First-principles data

[DFT-PBEsol] Mn4CrNb5 [P4/mmm]: unit cell volume = 139.7 Å³, number of atoms in the cell = 10
[PET-OMat-S (machine-learned potential)] Al11Ga [Amm2]: volume of the unit cell = 398.3 Å³, number of atoms in the cell = 24
[SevenNet-l3i5 (machine-learned potential)] In2CoCa [Cmcm]: unit cell volume = 349.1 Å³, number of formula units Z = 4
[DFT-PBE] NbAl3Hf2C6 [C2]: volume of the conventional unit cell (24 atoms) = 267.4 Å³
[DFT-r2SCAN] Cr2MgSe4 [Fd-3m]: unit cell volume = 1229 Å³, number of formula units Z = 8, volume per atom = 21.94 Å³
[DFT-PBEsol] Al3As2Sb [I-4m2]: cell volume V (Z = 2) = 299.3 Å³, volume per atom = 24.94 Å³
[DFT-PBE] TiZrHf2N4 [Cmmm]: unit cell volume (16 atoms) = 180.9 Å³
[MACE-MPA-0 (machine-learned potential)] GaAlZn3CdNa2O8 [P1]: conventional cell volume = 212.0 Å³, number of formula units Z = 1